{"compound": "Pb4Sn2S3Se3", "space_group": "Cm", "method": "HSE", "minimum distance from Se to its nearest neighbors [Å]": 2.794, "longest Se–neighbour distance in the first coordination sphere [Å]": 3.223}